DFT results

monoclinic K$_{3}$Yb(SO$_{4}$)$_{3}$ (Cc)
functional: r2SCAN meta-GGA
K$_{0}$: 35 GPa

HfSi (Fm-3m)
functional: r2SCAN meta-GGA
K$_{0}$: 124 GPa

orthorhombic Ti$_{3}$Ta$_{2}$NbW$_{3}$Al$_{3}$ (Cmm2)
functional: PET-OMAD-S (machine-learned potential)
K$_{0}$: 162 GPa

tetragonal Ti$_{5}$S$_{4}$ (I4/m)
functional: PET-OMat-S (machine-learned potential)
K$_{0}$: 98 GPa

orthorhombic La$_{3}$NbO$_{7}$ (Pnma)
functional: DFT (PBEsol)
K$_{0}$: 112 GPa

BaCo2(PO4)2 (R-3)
functional: r2SCAN+U
K$_{0}$: 79 GPa

tetragonal Mg$_{2}$Ga$_{9}$Sn (P4/mmm)
functional: r2SCAN meta-GGA
K$_{0}$: 57 GPa

Ta6Nb5 (C2/m)
functional: DFT (PBEsol)
K$_{0}$: 196 GPa